First-principles data

We ran r2SCAN + spin-orbit coupling on Ge3Se2S (space group C2/m) (remark: The undoped crystal's own electrons and holes change the coefficient by 10 μV/K or more up to 10¹⁸ per cm³ at 300 K, up to 10¹⁹ at 600 K and up to 10¹⁹ at 900 K, and the second set's often at heavier doping and lower temperature too. Those values hang on the overlap, and on giving electrons and holes the same relaxation time. r2SCAN can close a real gap. HSE06 gives these bands a gap of 0.15 eV) and found that its undoped Seebeck coefficient (best conducting, 300 K) is 64 μV/K, its undoped Seebeck coefficient (best conducting, 600 K) is 49 μV/K, its undoped Seebeck coefficient (best conducting, 900 K) is 45 μV/K, its undoped Seebeck coefficient (second, 300 K) is 60 μV/K, its undoped Seebeck coefficient (second, 600 K) is 48 μV/K and its undoped Seebeck coefficient (second, 900 K) is 41 μV/K.
When La4Cu2In5 (space group P2/m) is calculated with DFT (r2SCAN), the mean Bader charge (La) is 1.30 e, the mean Bader charge (Cu) is -0.89 e and the mean Bader charge (In) is -0.69 e.
When Pd2PtBi (space group P4/mmm) is calculated with DFT (r2SCAN), the interband ε2 (3 eV) is 16 and the interband ε2 (5 eV) is 8.4.
We ran PET-OMat-S (machine-learned potential) on GdIrSi3 (space group I4mm) and found that its energy of formation is -0.80 eV per atom.
When Sn(100) deposited on AlN(10−10) (wurtzite type) is calculated with r2SCAN+rVV10, the spacing is 2.40 Å.
We ran r2SCAN+rVV10 on amorphous Zr92La8 oxynitride with 12% N (remark: a learned potential made the glass) and found that its harmonic heat capacity (100 K) is 0.171 J/(g K), its harmonic heat capacity (150 K) is 0.269 J/(g K), its harmonic heat capacity (200 K) is 0.344 J/(g K), its harmonic heat capacity (250 K) is 0.399 J/(g K), its harmonic heat capacity (300 K) is 0.438 J/(g K) and its harmonic heat capacity (400 K) is 0.488 J/(g K).
When Ca3Pd2In9 (space group Immm) is calculated with DFT (r2SCAN), the resistivity times mean free path along worst axis is 31.3 ×10⁻¹⁶ Ω m².
We ran DFT-LDA on InZn2 (space group C2/m) and found that its lowest optical phonon at the zone centre (negative if imaginary) is 25.32 cm⁻¹.
We ran DFT (r2SCAN) on MgPdAl (space group Pnma) and found that its colour CIELAB (L*) is 86, its colour CIELAB (a*) is -5, its colour CIELAB (b*) is 18 and its colour CIELAB (C*) is 19.
We ran r2SCAN+rVV10 on K6Si2OS6 (space group P21/c) and found that its mean electron mass is 0.41 electron masses.
We ran HSE06 + spin-orbit coupling on Al0.125Ga0.875Sb/In0.5Ga0.5As on AlP0.375Sb0.625(001) and found that its electron barrier from the first layer into the second is -0.861 eV, its hole barrier from the first layer into the second is 0.742 eV, its calculated first layer's gap is 0.739 eV and its calculated second layer's gap is 0.620 eV.
When ordered In0.5Ga0.5As0.25P0.5Sb0.25 (space group P2) is calculated with MACE-MPA-0 (machine-learned potential), the lowest optical phonon at the zone centre (negative if imaginary) is 54.93 cm⁻¹.